DFT results

compound & symmetry & functional & result \\
\hline
ZrGeO$_4$ & No. 119 & PET-OMAD-S (machine-learned potential) & cell volume (Z = 2) 148.9 Å³; volume per atom 12.41 Å³ \\
H-phase AlTi$_2$N & - & PBEsol & unit cell volume (8 atoms) 103.1 Å³ \\
AlCuAg & No. 156 & CHGNet 0.3.0 (machine-learned potential) & conventional cell volume 45.86 Å³; number of atoms in the cell 3; volume per atom 15.29 Å³ \\
MoNa$_3$O$_3$F$_3$ & No. 146 & PBEsol & unit cell volume (hexagonal axes, 30 atoms) 400.4 Å³ \\
TaLaN$_2$O & No. 69 & SevenNet-l3i5 (machine-learned potential) & volume of the conventional unit cell (40 atoms) 533.4 Å³ \\
ZrSi3O8 & P3m1 & PBE & unit cell volume (Z = 1) 242.6 Å³ \\
SnO & No. 31 & optB88-vdW & cell volume V 83.14 Å³; number of atoms in the cell 4 \\
Zn2InSb2 & I4/mmm & MACE-MPA-0 (machine-learned potential) & unit cell volume (10 atoms) 256.6 Å³; volume per atom 25.66 Å³ \\
Ga$_3$AuO$_6$ & No. 26 & r2SCAN & volume of the unit cell 265.6 Å³; number of formula units Z 2; volume per atom 13.28 Å³ \\
CsCl-type ZnAg & - & PBEsol & conventional cell volume 30.33 Å³; number of atoms in the cell 2 \\
P2O5 & P41212 & r2SCAN & cell volume 280.0 Å³; number of formula units Z 4 \\
ZnSc$_2$N & No. 63 & PBEsol & unit cell volume (16 atoms) 235.9 Å³ \\